Computed values

glassy gallium-germanium-selenium (8 at.% Ga, 26 at.% Ge and 66 at.% Se) / r2SCAN+D3 (remark: a learned potential made the glass) / formation energy per atom (ΔEf): -0.251 eV per atom
amorphous Si63Y37 oxynitride with 16% N / r2SCAN meta-GGA (remark: a learned potential made the glass) / formation energy per atom (ΔEf): -2.914 eV per atom